Task: estimate the r2SCAN result for Ta2V3Mo3 (Immm).
Answer: plasma frequency 6.45 eV, rms Fermi velocity 5.11 ×10⁵ m/s, resistivity times mean free path 6.51 ×10⁻¹⁶ Ω m², lowest plasma frequency 5.55 eV, highest plasma frequency 7.39 eV and resistivity times mean free path along best axis 5.08 ×10⁻¹⁶ Ω m²

Task: estimate the r2SCAN result for Ba3Au4 (#148).
Answer: plasma frequency 2.31 eV, rms Fermi velocity 3.20 ×10⁵ m/s, resistivity times mean free path 31.7 ×10⁻¹⁶ Ω m², lowest plasma frequency 2.28 eV, highest plasma frequency 2.36 eV and resistivity times mean free path along best axis 30.3 ×10⁻¹⁶ Ω m²

Task: estimate the r2SCAN result for La5InAl5 (#187).
Answer: plasma frequency 2.09 eV, rms Fermi velocity 2.65 ×10⁵ m/s, resistivity times mean free path 31.3 ×10⁻¹⁶ Ω m², lowest plasma frequency 2.05 eV, highest plasma frequency 2.11 eV and resistivity times mean free path along best axis 29.7 ×10⁻¹⁶ Ω m²

Task: estimate the r2SCAN result for CaIr6Ga12 (#166).
Answer: plasma frequency 3.48 eV, rms Fermi velocity 5.08 ×10⁵ m/s, resistivity times mean free path 22.7 ×10⁻¹⁶ Ω m², lowest plasma frequency 3.08 eV, highest plasma frequency 3.67 eV and resistivity times mean free path along best axis 21.6 ×10⁻¹⁶ Ω m²

Task: estimate the r2SCAN+rVV10 result for Ba5Cd2Sb5F (#63).
Answer: plasma frequency 0.48 eV, rms Fermi velocity 2.33 ×10⁵ m/s, resistivity times mean free path 544 ×10⁻¹⁶ Ω m², lowest plasma frequency 0.03 eV, highest plasma frequency 0.65 eV and resistivity times mean free path along best axis 322 ×10⁻¹⁶ Ω m²

Q: What does r2SCAN give for Nb14ZnSn (#123)?
A: The plasma frequency is 4.25 eV, the rms Fermi velocity is 3.37 ×10⁵ m/s, the resistivity times mean free path is 9.98 ×10⁻¹⁶ Ω m², the lowest plasma frequency is 4.19 eV, the highest plasma frequency is 4.37 eV and the resistivity times mean free path along best axis is 9.57 ×10⁻¹⁶ Ω m².

Q: What does r2SCAN+rVV10 give for Au3SnBi3 (#148)?
A: The plasma frequency is 3.86 eV, the rms Fermi velocity is 6.03 ×10⁵ m/s, the resistivity times mean free path is 21.3 ×10⁻¹⁶ Ω m², the lowest plasma frequency is 3.76 eV, the highest plasma frequency is 3.90 eV and the resistivity times mean free path along best axis is 21.0 ×10⁻¹⁶ Ω m².

Q: What does r2SCAN give for LaZn4Si3 (#123)?
A: The plasma frequency is 4.36 eV, the rms Fermi velocity is 8.05 ×10⁵ m/s, the resistivity times mean free path is 22.1 ×10⁻¹⁶ Ω m², the lowest plasma frequency is 2.65 eV, the highest plasma frequency is 4.99 eV and the resistivity times mean free path along best axis is 17.5 ×10⁻¹⁶ Ω m².

Q: What does r2SCAN give for Ag8AlSn2 (#2)?
A: The plasma frequency is 5.85 eV, the rms Fermi velocity is 9.53 ×10⁵ m/s, the resistivity times mean free path is 14.5 ×10⁻¹⁶ Ω m², the lowest plasma frequency is 5.24 eV, the highest plasma frequency is 6.48 eV and the resistivity times mean free path along best axis is 12.2 ×10⁻¹⁶ Ω m².

Q: What does r2SCAN give for Zr2Co2Au (P4/mbm)?
A: The plasma frequency is 3.06 eV, the rms Fermi velocity is 3.07 ×10⁵ m/s, the resistivity times mean free path is 17.1 ×10⁻¹⁶ Ω m², the lowest plasma frequency is 2.92 eV, the highest plasma frequency is 3.32 eV and the resistivity times mean free path along best axis is 15.2 ×10⁻¹⁶ Ω m².

Q: What does r2SCAN give for CrFe4Al3 (#123)?
A: The plasma frequency is 2.76 eV, the rms Fermi velocity is 2.43 ×10⁵ m/s, the resistivity times mean free path is 17.5 ×10⁻¹⁶ Ω m², the lowest plasma frequency is 1.90 eV, the highest plasma frequency is 3.11 eV and the resistivity times mean free path along best axis is 14.9 ×10⁻¹⁶ Ω m².

Task: estimate the r2SCAN+U result for Ca2FeIrO6 (C2/m).
Answer: plasma frequency 2.20 eV, rms Fermi velocity 2.85 ×10⁵ m/s, resistivity times mean free path 30.8 ×10⁻¹⁶ Ω m², lowest plasma frequency 2.10 eV, highest plasma frequency 2.31 eV and resistivity times mean free path along best axis 27.9 ×10⁻¹⁶ Ω m²

Q: What does r2SCAN give for MgAg2Au3 (Cmmm)?
A: The plasma frequency is 7.29 eV, the rms Fermi velocity is 11.6 ×10⁵ m/s, the resistivity times mean free path is 11.2 ×10⁻¹⁶ Ω m², the lowest plasma frequency is 7.21 eV, the highest plasma frequency is 7.34 eV and the resistivity times mean free path along best axis is 10.8 ×10⁻¹⁶ Ω m².

Q: What does r2SCAN give for Ag8Zn2In (#12)?
A: The plasma frequency is 7.76 eV, the rms Fermi velocity is 12.5 ×10⁵ m/s, the resistivity times mean free path is 10.5 ×10⁻¹⁶ Ω m², the lowest plasma frequency is 7.30 eV, the highest plasma frequency is 8.21 eV and the resistivity times mean free path along best axis is 9.56 ×10⁻¹⁶ Ω m².

Task: estimate the r2SCAN+rVV10 result for Y2PdTe (#63).
Answer: plasma frequency 2.73 eV, rms Fermi velocity 3.14 ×10⁵ m/s, resistivity times mean free path 22.4 ×10⁻¹⁶ Ω m², lowest plasma frequency 1.63 eV, highest plasma frequency 3.50 eV and resistivity times mean free path along best axis 14.1 ×10⁻¹⁶ Ω m²

Task: estimate the r2SCAN result for Sr2Pt (Fm-3m).
Answer: plasma frequency 1.49 eV, rms Fermi velocity 5.35 ×10⁵ m/s and resistivity times mean free path 122 ×10⁻¹⁶ Ω m²

Q: What does r2SCAN give for ordered Zr0.5Ti1.5CS (#156)?
A: The plasma frequency is 2.70 eV, the rms Fermi velocity is 4.33 ×10⁵ m/s, the resistivity times mean free path is 32.0 ×10⁻¹⁶ Ω m², the lowest plasma frequency is 2.17 eV, the highest plasma frequency is 2.93 eV and the resistivity times mean free path along best axis is 27.3 ×10⁻¹⁶ Ω m².

Q: What does r2SCAN give for Y5RhZn4 (#123)?
A: The plasma frequency is 4.02 eV, the rms Fermi velocity is 4.27 ×10⁵ m/s, the resistivity times mean free path is 13.9 ×10⁻¹⁶ Ω m², the lowest plasma frequency is 3.16 eV, the highest plasma frequency is 4.39 eV and the resistivity times mean free path along best axis is 12.1 ×10⁻¹⁶ Ω m².

Task: estimate the r2SCAN result for Ca2Pd4AgSn3 (#115).
Answer: plasma frequency 5.03 eV, rms Fermi velocity 6.93 ×10⁵ m/s, resistivity times mean free path 13.8 ×10⁻¹⁶ Ω m², lowest plasma frequency 4.02 eV, highest plasma frequency 5.46 eV and resistivity times mean free path along best axis 11.3 ×10⁻¹⁶ Ω m²

Q: What does r2SCAN give for Y2Cu2Al (#71)?
A: The plasma frequency is 4.18 eV, the rms Fermi velocity is 4.47 ×10⁵ m/s, the resistivity times mean free path is 13.6 ×10⁻¹⁶ Ω m², the lowest plasma frequency is 3.43 eV, the highest plasma frequency is 4.79 eV and the resistivity times mean free path along best axis is 10.7 ×10⁻¹⁶ Ω m².

Task: estimate the r2SCAN result for NbV2Sn (#123).
Answer: plasma frequency 3.24 eV, rms Fermi velocity 2.97 ×10⁵ m/s, resistivity times mean free path 14.7 ×10⁻¹⁶ Ω m², lowest plasma frequency 3.18 eV, highest plasma frequency 3.37 eV and resistivity times mean free path along best axis 14.3 ×10⁻¹⁶ Ω m²

Task: estimate the r2SCAN result for ordered Ta0.5Nb2.5Sn (#115).
Answer: plasma frequency 3.30 eV, rms Fermi velocity 2.55 ×10⁵ m/s, resistivity times mean free path 12.5 ×10⁻¹⁶ Ω m², lowest plasma frequency 3.29 eV, highest plasma frequency 3.32 eV and resistivity times mean free path along best axis 11.9 ×10⁻¹⁶ Ω m²

Task: estimate the r2SCAN+U result for double perovskite BaPrMn2O6.
Answer: plasma frequency 3.54 eV, rms Fermi velocity 7.82 ×10⁵ m/s, resistivity times mean free path 30.6 ×10⁻¹⁶ Ω m², lowest plasma frequency 3.53 eV, highest plasma frequency 3.57 eV and resistivity times mean free path along best axis 30.4 ×10⁻¹⁶ Ω m²

Q: What does r2SCAN give for CaPt2Si2 (#139)?
A: The plasma frequency is 6.34 eV, the rms Fermi velocity is 8.67 ×10⁵ m/s, the resistivity times mean free path is 11.1 ×10⁻¹⁶ Ω m², the lowest plasma frequency is 3.96 eV, the highest plasma frequency is 7.25 eV and the resistivity times mean free path along best axis is 8.67 ×10⁻¹⁶ Ω m².